rev-vdW-DF2 predicts that Ti4TeSSe6 (space group Pm, no. 6) has a cell volume V of 270.3 Å³ and a number of formula units Z of 1.

r2SCAN meta-GGA gives chromium monosulfide (CrS) (space group P63/mmc, no. 194) a unit-cell volume of 63.84 Å³ and a number of atoms in the cell of 4.

r2SCAN+rVV10 gives MgHgI3 (space group C2/m) a unit cell volume of 751.2 Å³ and a number of formula units Z of 4.

HSE06 hybrid DFT gives bismuth thiophosphate (BiPS4) (space group Ibca, no. 73) a volume of the conventional unit cell (96 atoms) of 2414 Å³.

r2SCAN+rVV10 predicts that RbGaSe2 (space group C2/c, no. 15) has a conventional cell volume (64 atoms) of 1889 Å³ and a volume per atom of 29.52 Å³.

rMS-RPBEl predicts that RhAuCuZn (space group Pmmm, no. 47) has a unit cell volume of 55.67 Å³ and a number of atoms in the cell of 4.

rev-vdW-DF2 gives monoclinic zirconium dioxide a volume of the conventional unit cell (Z = 4) of 141.7 Å³ and a volume per atom of 11.81 Å³.

HSE06+D3 predicts that C4H6O2 (space group Fdd2, no. 43) has a unit cell volume of 871.3 Å³, a number of atoms in the cell of 96 and a volume per atom of 9.076 Å³.

r2SCAN+SOC predicts that CaCuAs (space group P4/nmm) has a unit cell volume of 116.3 Å³ and a number of formula units Z of 2.

DFT (PBEsol) gives Ta4Ru5Al (space group P4/mmm, no. 123) a cell volume of 150.6 Å³, a number of formula units Z of 1 and a volume per atom of 15.06 Å³.

DFT (PBEsol) predicts that NiP2 (space group P21/c) has a unit cell volume (12 atoms) of 164.2 Å³ and a volume per atom of 13.69 Å³.

DFT-LDA gives AlBN2 (space group P-6m2) a volume of the unit cell of 41.53 Å³, a number of formula units Z of 1 and a volume per atom of 10.38 Å³.